| compound | space group | theory | remark | alloy formation enthalpy from the Fm$\bar{3}$m parent compounds MgSe and HgSe [meV/atom] |
|---|---|---|---|---|
| ordered Mg$_{0.25}$Hg$_{0.75}$Se | Pm$\bar{3}$m | DFT-r2SCAN | doubtful: the cell and its end members may not have kept one structure | 24.99 |